Computed values

| Crystal | Method | Remark | Result |
|---|---|---|---|
| Fm-3m Rh(111) on Fm-3m NbC(100) | r²SCAN+rVV10 | - | work of separation 3.44 J/m²; shortest distance across 2.07 Å; contact potential 1.62 eV |
| CsBr (110) covered by Cu2O (110), lattice match 2 | r²SCAN+rVV10 | - | work of separation 0.868 J/m²; shortest distance across 2.28 Å; interface dipole 1.24 eV |
| Ag (001)/Ta-terminated Ta2N (0001) stack | r²SCAN+rVV10 | - | work of separation 3.25 J/m²; work of adhesion (at most twice the metal's surface energy) 2.59 J/m²; contact angle 0 degrees; spacing 2.25 Å |
| cubic GaN (100) covered by SrS2 (001) | r²SCAN+rVV10 | - | work of separation 3.24 J/m²; shortest distance across 1.76 Å; interface dipole -1.86 eV |
| Al3Sc (111)/YF3 (001) stack | r²SCAN+rVV10 | this method failed a lab check: a work of adhesion's change between two substrates | work of separation 0.69 J/m²; work of adhesion (at most twice the metal's surface energy) 0.69 J/m²; contact angle 123 degrees |
| GaSb (111)A covered by Ag (111) | r²SCAN+rVV10 | this method failed a lab check: work of separation | work of separation 1.17 J/m² |
| Fm-3m KBr(110) on P63/mmc BaAgSb(10-12), fit 2 | r²SCAN+rVV10 | - | work of separation 0.625 J/m²; shortest distance across 3.22 Å; interface dipole -0.807 eV |
| LuNbO4 (010) covered by monoclinic BiVO4 (010) | r²SCAN+rVV10 | - | work of separation 1.70 J/m²; shortest distance across 2.30 Å; interface dipole 0.291 eV |